DFT results

tetragonal Ti5Co4Cu (space group P4/mmm, tetragonal), (110)-oriented surface, d_slab = 4.1 Å; DFT (r2SCAN) (remark: doubtful); γ_surf: 2.07 J/m^2
tetragonal CrRhTiO6 (space group P4_2nm, tetragonal); r²SCAN+U; O 2p orbital occupancy per atom: 4.8; O 2p-band center vs. E_F (occupied states): -3.70 eV
monoclinic PbBiO2F (space group P2_1/m, monoclinic), neutral missing F atom (VF), vs. pure elements, 30 atoms/cell; DFT-PBEsol; E_form: 4.50 eV
monoclinic K2Co(CO3)2·4H2O (space group P2_1/c, monoclinic); r²SCAN+U+rVV10; potassium phonon band centre: 129 cm-1; cobalt phonon band centre: 202 cm-1; hydrogen phonon band centre: 1683 cm-1; carbon phonon band centre: 999 cm-1; oxygen phonon band centre: 462 cm-1
monoclinic K5CmO5 (space group C2/m, monoclinic); DFT (r2SCAN); m_h* (∥ b): 0.40 m₀
trigonal molybdenum mononitride (space group P3m1, trigonal), Pb atom occupying a Mo lattice site (PbMo), substitution level 1/18; DFT-PBEsol; ΔE_sub: 4.86 eV
monoclinic MgPd8Te2 (space group C2/m, monoclinic); DFT (r2SCAN); modulus of rigidity (G): 30.6 GPa; Young's modulus of elasticity: 83.9 GPa; Poisson's ratio: 0.37; volumetric mass density: 10.1 g/cc; hydrostatic bulk modulus: 97.6 GPa; universal elastic anisotropy (A_U): 1.6
TiTa3Ru4 (space group Pmmm); DFT (r2SCAN); reflectivity (450 nm): 56 %; reflectivity (550 nm): 51 %; reflectivity (633 nm): 47 %; reflectivity (650 nm): 46 %